DFT results

| compound | space group | system | functional | result |
|---|---|---|---|---|
| Fe₃Si₄ | C2/m, #12 | - | r2SCAN meta-GGA | C11 284 GPa; C12 93.3 GPa; C13 70.6 GPa; C22 196 GPa; C23 123 GPa; C33 246 GPa |
| InSb₂S₄F | C2/m, #12 | (201̄)-oriented surface, F-terminated, with In beneath and, on the other side, terminated by 2 S, with Sb beneath | r²SCAN+rVV10 | average surface energy of the two slab faces 0.37 J/m^2; isotropic part of the mean tensile surface stress 0.5 N/m |